DFT results

BLYP gives Ti3IrCo2 (space group P4/mmm) a magnetization M of 0.22 μ_B/atom.
HSE06 + spin-orbit coupling gives GeSb2Te4 (space group R3m, rhombohedral) an intrinsic σ/τ at 300 K of 2.9 ×10¹⁸ per Ω m s, an intrinsic σ/τ at 600 K of 4.5 ×10¹⁸ per Ω m s and an intrinsic σ/τ at 900 K of 6.4 ×10¹⁸ per Ω m s.
r2SCAN meta-GGA gives PrPdSb (space group P63/mmc, hexagonal) (remark: 4f moments left out) a magnetization M of 0.00 μ_B/atom.
r²SCAN+D3(BJ) gives Ga4S4TeSe (space group Imm2, orthorhombic) a directionally averaged hole effective mass (harmonic mean) of 2.073 m0.
r²SCAN+rVV10 predicts that CrPSe3 (space group Pnma, orthorhombic) has a shortest P–Se distance of 2.31 Å and a shortest Cr–Se distance of 2.51 Å.
r2SCAN meta-GGA gives RbSb(AsO4)2 (space group P-3, trigonal) a heat of formation of -1.53 eV per atom.
r2SCAN meta-GGA predicts that alpha-NaVO3 has an incompressibility of 37 GPa.
r²SCAN+rVV10 gives Cs2Te (space group Pnma, orthorhombic) a phonon contribution to the Helmholtz free energy (T = 50 K) of 6 meV atom⁻¹, a phonon contribution to the Helmholtz free energy (T = 100 K) of -8 meV atom⁻¹, a phonon contribution to the Helmholtz free energy (T = 200 K) of -53 meV atom⁻¹, a phonon contribution to the Helmholtz free energy (T = 298 K) of -110 meV atom⁻¹, a phonon contribution to the Helmholtz free energy (T = 600 K) of -330 meV atom⁻¹ and a phonon contribution to the Helmholtz free energy (T = 1000 K) of -682 meV atom⁻¹.
r²SCAN+U gives Cu4Al7GeO16 (space group P2/m, monoclinic) (remark: the magnetic order is undecided) a maximum atomic magnetic moment μ_max of 0.59 Bohr magnetons, a magnetic polarization J of 0.00 T, a magnitude of the spin polarization at the Fermi level of 0.00 % and an energetic preference for ferromagnetism over the lowest-lying alternative ordering of -1 meV per magnetic atom.
r2SCAN meta-GGA gives NbVWRu (space group F-43m, cubic) a Nb 4d PDOS at E_F (states/eV/Nb atom) of 0.29, a V 3d PDOS at E_F (states/eV/V atom) of 0.54, a W 5d PDOS at E_F (states/eV/W atom) of 0.19 and a Ru 4d PDOS at E_F (states/eV/Ru atom) of 0.31.
DFT (PBEsol) gives In2B3N5 (space group I-4m2, tetragonal) (under 8 GPa) (remark: doubtful) a directionally averaged hole effective mass (harmonic mean) of 0.429 m0.
r2SCAN meta-GGA gives Cr2IrAu5 (space group I4/mmm, tetragonal) a lowest zone-centre optic mode frequency (negative when imaginary) of 61.42 cm⁻¹.